Calculated properties

Crystal  Symmetry  Case  Functional  Remark  Result
Sr2CaInN  P4/mmm  -  r2SCAN+rVV10  -  energy above hull 61 meV/atom; cohesive energy 3.40 eV/atom; states at Fermi level 0.46 per eV per atom; unenhanced Sommerfeld coefficient 5.45 mJ/(mol K²); density 4.19 g/cm³
AgGaSn3  C2/m  -  r²SCAN  -  energy above hull 179 meV/atom; cohesive energy 2.92 eV/atom; states at Fermi level 0.35 per eV per atom; unenhanced Sommerfeld coefficient 4.15 mJ/(mol K²); density 6.92 g/cm³; formation energy with spin-orbit coupling 0.177 eV/atom
Y2ZrCo9  R-3m  -  r²SCAN  -  energy above hull 87 meV/atom; cohesive energy 4.78 eV/atom; states at Fermi level 1.14 per eV per atom; unenhanced Sommerfeld coefficient 32.2 mJ/(mol K²); density 7.81 g/cm³
ZrNi6Sn  P4/mmm  -  r²SCAN  -  energy above hull 18 meV/atom; cohesive energy 4.88 eV/atom; states at Fermi level 0.24 per eV per atom; unenhanced Sommerfeld coefficient 4.56 mJ/(mol K²); density 9.21 g/cm³; formation energy with spin-orbit coupling -0.276 eV/atom
Hf4IrCu3  Pmmm  -  r²SCAN  -  energy above hull 69 meV/atom; cohesive energy 5.89 eV/atom; states at Fermi level 0.88 per eV per atom; unenhanced Sommerfeld coefficient 16.64 mJ/(mol K²); density 13.48 g/cm³; formation energy with spin-orbit coupling -0.360 eV/atom
Ti11Zn9Ga4  Cmmm  -  r²SCAN  -  energy above hull 64 meV/atom; cohesive energy 3.49 eV/atom; states at Fermi level 0.42 per eV per atom; unenhanced Sommerfeld coefficient 24.0 mJ/(mol K²); density 6.24 g/cm³
CaRuCoSi2  I-4m2  (100) surface, 6.0 Å film  PBEsol+DMFT  doubtful: the k-mesh, or the interpolation on it, may be too coarse  electronic heat capacity coefficient γ 17.815 mJ/(mol K²)
molybdenum triselenide (MoSe3)  Imma  -  PBEsol+DMFT  -  electronic heat capacity coefficient γ 9.556 mJ/(mol K²)